{"formula": "HfTa3N4", "sg": "Pmmm", "xc": "LDA", "unit cell volume [Å³]": 83.79, "number of formula units Z": 1, "volume per atom [Å³]": 10.47}
{"formula": "SrNiCl6", "sg": "R-3", "xc": "SCAN+rVV10", "unit cell volume (hexagonal axes, Z = 3) [Å³]": 569.0}
{"formula": "CsLuF4", "sg": "Cmcm", "xc": "r2SCAN", "unit cell volume [Å³]": 498.7, "number of formula units Z": 4, "volume per atom [Å³]": 20.78}
{"formula": "PtCu3", "sg": "Pm-3m", "xc": "PBE", "unit cell volume [Å³]": 51.60, "number of atoms in the cell": 4}
{"formula": "Be2Ti5O12", "sg": "P2/m", "xc": "r2SCAN+U", "unit cell volume [Å³]": 189.6, "number of formula units Z": 1}
{"formula": "K2TaSCl5", "sg": "I4mm", "xc": "rev-vdW-DF2", "unit cell volume [Å³]": 473.7, "number of atoms in the cell": 18}
{"formula": "La2F3Br3", "sg": "P-6", "xc": "WC", "unit cell volume [Å³]": 171.1, "number of formula units Z": 1, "volume per atom [Å³]": 21.38}
{"formula": "Nd5AsS4", "sg": "I4/m", "xc": "r2SCAN", "unit cell volume [Å³]": 491.6, "number of formula units Z": 2}
{"formula": "Sc6PtTe2", "sg": "P-62m", "xc": "PBEsol", "unit cell volume (9 atoms) [Å³]": 193.1}
{"formula": "1T-TiTe2", "xc": "r2SCAN+D4", "unit cell volume [Å³]": 83.07, "number of formula units Z": 1}
{"formula": "B2 TiZn", "sg": "Pm-3m", "xc": "PBE", "unit cell volume (Z = 1) [Å³]": 31.13}
{"formula": "HgSe", "sg": "Pmmn", "xc": "r2SCAN+rVV10", "unit cell volume (Z = 6) [Å³]": 334.4, "volume per atom [Å³]": 27.87}
{"formula": "CrN", "sg": "I4/mmm", "xc": "PBEsol", "unit cell volume (Z = 2) [Å³]": 33.78}
{"formula": "Cu4Sn3Bi", "sg": "Pmm2", "xc": "r2SCAN", "unit cell volume [Å³]": 154.8, "number of formula units Z": 1, "volume per atom [Å³]": 19.35}
{"formula": "EuSn2Br6", "sg": "R-3m", "xc": "r2SCAN+rVV10", "unit cell volume (hexagonal axes) [Å³]": 925.0, "number of formula units Z": 3, "volume per atom [Å³]": 34.26}
{"formula": "α-CsPbCl3", "xc": "revTPSS", "unit cell volume (5 atoms) [Å³]": 185.9}